AlFrS2 (C2/c) by r2SCAN+rVV10 → energy above the convex hull 0.0 meV/atom, density ρ 4.18 g/cm3, E_form (SOC) -1.532 eV per atom
LaAsTe (Pnma) by r2SCAN+rVV10 → energy above the convex hull 0.0 meV/atom, cohesive energy of the solid 4.79 eV per atom, density ρ 6.64 g/cm3, E_form (SOC) -1.520 eV per atom
TaAmBa2O6 (C2/m) by DFT (r2SCAN) → energy above the convex hull 0.0 meV/atom, cohesive energy of the solid 6.40 eV per atom, density ρ 8.40 g/cm3, E_form (SOC) -3.275 eV per atom
TiUK2Te4 (P2/m) by r2SCAN+rVV10 → energy above the convex hull 14 meV/atom, cohesive energy of the solid 3.98 eV per atom, density ρ 5.45 g/cm3, E_form (SOC) -1.123 eV per atom
CaSr12Ba5 (Cmmm) by DFT (r2SCAN) → energy above the convex hull 7 meV/atom, cohesive energy of the solid 1.88 eV per atom, density ρ 2.80 g/cm3
C8H12N6NiO2S2 (P21/c) by r2SCAN+rVV10 → energy above the convex hull 319 meV/atom, cohesive energy of the solid 4.45 eV per atom, density ρ 1.65 g/cm3
CdKPS4 (P21/m) by r2SCAN+rVV10 → energy above the convex hull 7 meV/atom, cohesive energy of the solid 3.37 eV per atom, density ρ 3.13 g/cm3
Cs3Ge2I7 (I4/mmm) by r2SCAN+rVV10 → energy above the convex hull 9 meV/atom, cohesive energy of the solid 2.79 eV per atom, density ρ 4.52 g/cm3, E_form (SOC) -1.055 eV per atom
RhNiRb2F6 (I4/mmm) by r2SCAN+U → energy above the convex hull 91 meV/atom, density ρ 5.13 g/cm3
PaCuLiTe3 (Cmcm) by r2SCAN+rVV10 → energy above the convex hull 41 meV/atom, cohesive energy of the solid 4.18 eV per atom, density ρ 6.79 g/cm3, E_form (SOC) -0.825 eV per atom
Nb6EuK2F18 (R-3) by DFT (r2SCAN) → energy above the convex hull 3 meV/atom, cohesive energy of the solid 5.29 eV per atom, density ρ 4.63 g/cm3
ZnTmRbBr6 (P312) by r2SCAN+rVV10 (remark: 4f levels left out) → energy above the convex hull 47 meV/atom, density ρ 4.28 g/cm3
YZnInTe3 (P21/m) by r2SCAN+rVV10 → energy above the convex hull 59 meV/atom, cohesive energy of the solid 3.59 eV per atom, density ρ 5.60 g/cm3, E_form (SOC) -0.885 eV per atom
Sn2Se3S (R-3m) by r2SCAN+rVV10 → energy above the convex hull 10 meV/atom, cohesive energy of the solid 3.47 eV per atom, density ρ 5.40 g/cm3, E_form (SOC) -0.448 eV per atom
Y4SrBaO8 (Pmc21) by DFT (r2SCAN) → energy above the convex hull 4 meV/atom, cohesive energy of the solid 6.68 eV per atom, density ρ 5.56 g/cm3
C20H11F2NO2 (P-1) by r2SCAN+rVV10 → energy above the convex hull 292 meV/atom, cohesive energy of the solid 5.50 eV per atom, density ρ 1.58 g/cm3
Al2O3 (alumina) (Cmc21) by DFT (r2SCAN) → energy above the convex hull 98 meV/atom, cohesive energy of the solid 6.35 eV per atom, density ρ 2.58 g/cm3 [observed: Al2O3 (hexagonal close-packed oxygen (corundum), R-3c): density = 3.96 g/cm³; Al2O3 (phase not stated): cohesive energy = 728.32 kcal/mol (0 K)]
Sn3Sb4 (P-43m) by r2SCAN+rVV10 → energy above the convex hull 49 meV/atom, cohesive energy of the solid 3.05 eV per atom, density ρ 5.84 g/cm3, E_form (SOC) 0.038 eV per atom
Cr2MnK2S6 (C2/m) by DFT (r2SCAN) → energy above the convex hull 3 meV/atom, cohesive energy of the solid 3.86 eV per atom, density ρ 3.01 g/cm3
BiFeO3 (bismuth ferrite) (R-3) by r2SCAN+U → energy above the convex hull 72 meV/atom, density ρ 6.66 g/cm3, E_form (SOC) -1.392 eV per atom [observed: BiFeO3 (R3c): density = 8.38 g/cm³ (bulk)]
MoCuRbBr6 (C2) by r2SCAN+U+rVV10 → energy above the convex hull 58 meV/atom, density ρ 4.09 g/cm3
Tb2BaTe4 (Pnma) by r2SCAN+rVV10 (remark: 4f levels left out) → energy above the convex hull 0.0 meV/atom, density ρ 6.46 g/cm3, E_form (SOC) -1.830 eV per atom
BiHoI6 (C2) by r2SCAN+rVV10 (remark: 4f levels left out) → energy above the convex hull 3 meV/atom, density ρ 5.52 g/cm3, E_form (SOC) -1.012 eV per atom
Y3LaS6 (P21/m) by DFT (r2SCAN) → energy above the convex hull 0.0 meV/atom, cohesive energy of the solid 5.86 eV per atom, density ρ 4.12 g/cm3